Task: estimate the PET-OMat-S+D3(BJ) (machine-learned potential) result for Y4Sb2S3 (space group P-43m).
Answer: cell volume (Z = 1) 296.0 Å³ and volume per atom 32.89 Å³

Task: estimate the DFT (r2SCAN) result for nickel germanide (NiGe) (space group P4/nmm).
Answer: cell volume 51.91 Å³, number of atoms in the cell 4 and volume per atom 12.98 Å³

Task: estimate the DFT (PBEsol) result for Sc4AsTe4 (space group C2/m).
Answer: cell volume 453.8 Å³ and number of formula units Z 2

Q: What does SevenNet-0 (machine-learned potential) give for manganese germanide (Mn2Ge) (space group P6_3/mmc)?
A: The cell volume (6 atoms) is 76.70 Å³.

Task: estimate the LAK result for lanthanum scandium indium oxide (La2ScInO6) (space group Fm-3m).
Answer: cell volume (40 atoms) 566.3 Å³

Task: estimate the DFT (PBEsol) result for lead iridium sulfide (PbIr2S6) (space group P-31m).
Answer: cell volume (9 atoms) 180.5 Å³

Task: estimate the r2SCAN+U result for manganese scandium thorium oxide (MnScThO5) (space group P2_1/c).
Answer: cell volume (32 atoms) 391.4 Å³

Q: What does r2SCAN+rVV10 give for thulium bismuth telluride (Tm4Bi3Te) (space group Cmmm)?
A: The cell volume is 466.6 Å³ and the number of atoms in the cell is 16.

Q: What does PET-OMat-S (machine-learned potential) give for cadmium manganese zinc telluride (CdMnZnTe3) (space group Imm2)?
A: The cell volume is 389.7 Å³, the number of formula units Z is 2 and the volume per atom is 32.48 Å³.

Task: estimate the r2SCAN-L result for the Zr-Mn-In compound Zr6MnIn2 (space group P-62m).
Answer: cell volume 194.7 Å³ and number of formula units Z 1

Task: estimate the MS-PBEl result for GeC (space group P4_2/mnm).
Answer: cell volume (8 atoms) 100.6 Å³

Task: estimate the BEEF-vdW result for beta-O (space group R-3m).
Answer: cell volume (hexagonal axes, 6 atoms) 111.3 Å³

Task: estimate the EAM (force field) result for the Ni-Pt-Ag-Cu compound Ni2PtAgCu4 (space group Pmm2).
Answer: cell volume 100.2 Å³ and number of atoms in the cell 8

Task: estimate the hybrid DFT (HSE06) result for K2Sn(OH)6 (space group R-3).
Answer: cell volume (hexagonal axes) 482.0 Å³ and number of atoms in the cell 45

Q: What does DFT (PBEsol) give for B3 MgTe?
A: The cell volume is 266.9 Å³, the number of atoms in the cell is 8 and the volume per atom is 33.37 Å³.

Task: estimate the SevenNet-l3i5 (machine-learned potential) result for TaNb2N3 (space group Amm2).
Answer: cell volume 132.8 Å³, number of formula units Z 2 and volume per atom 11.07 Å³

Q: What does vdW-DF3-opt2 give for LaRu2GeSi (space group I4mm)?
A: The cell volume is 181.2 Å³ and the number of atoms in the cell is 10.

Task: estimate the DFT-LDA result for In4Sb3P (space group Cm).
Answer: cell volume 501.8 Å³, number of atoms in the cell 16 and volume per atom 31.36 Å³

Q: What does hybrid DFT (HSE06) give for HgInSbS (space group Cm)?
A: The cell volume (Z = 2) is 247.3 Å³.

Q: What does vdW-DF3-opt2 give for Na2SrGeS4 (space group R3c)?
A: The cell volume (hexagonal axes, 144 atoms) is 3302 Å³.

Task: estimate the MS2 result for Cu6Sn5 (space group C2/c).
Answer: cell volume 777.9 Å³ and number of formula units Z 4

Task: estimate the DFT (PBEsol) result for Ta5CN4 (space group R-3m).
Answer: cell volume (hexagonal axes, Z = 3) 317.7 Å³ and volume per atom 10.59 Å³

Q: What does SevenNet-l3i5 (machine-learned potential) give for strontium zinc rhenium oxide (Sr2ZnReO6) (space group I4/m)?
A: The cell volume (Z = 2) is 257.2 Å³ and the volume per atom is 12.86 Å³.

Q: What does r2SCAN+rVV10 give for TiMo3Se2Te6 (space group P3m1)?
A: The cell volume (12 atoms) is 299.1 Å³ and the volume per atom is 24.92 Å³.